DFT results

crystal & space group & system & theory & remark & result \\
\hline
Zr$_2$Si(001) on Pd$_3$B(110) & - & - & r²SCAN+rVV10 & - & ideal work of separation (W$_{sep}$) 4.24 J m⁻²; shortest film–substrate distance 2.45 angstrom; contact potential -0.94 eV \\
Co4 Ge6 Hf1 & I$\bar{4}$2m & -0.5% uniaxial strain along [110] & PBEsol & - & mean atomic volume 14.5 Å3/atom \\
Rb3K5H8 & R-3m & at 300 K & r2SCAN & - & a-axis lattice thermal conductivity of a single 100 nm grain 1.6 W m⁻¹ K⁻¹; grain-interior phonon thermal conductivity parallel to b at 100 nm grain size 1.6 W m⁻¹ K⁻¹; κ$_L$ ∥ c (within one 100 nm grain) 1.5 W m⁻¹ K⁻¹ \\
Bi(0001) on BaMgF$_4$(010) & - & - & r²SCAN+rVV10 & this method failed a lab check: work of separation & ideal work of separation (W$_{sep}$) 0.255 J m⁻² \\
Ag8 Al2 Zn3 & C2/m & - & r2SCAN & - & mean atomic volume 17.3 Å3/atom \\
Pt2 S3 Te3 Zr1 & P3m1 & - & r²SCAN+rVV10 & - & heat of formation -0.73 eV atom⁻¹ \\
Ga$_{0.933}$Ru$_{0.067}$Sb & F$\bar{4}$3m & chemically disordered alloy & HSE06 & - & calculated band gap 0.59 eV \\
MgMnCu4In2 & P4/mmm & - & r2SCAN & - & m(Mn) 3.99 Bohr magnetons \\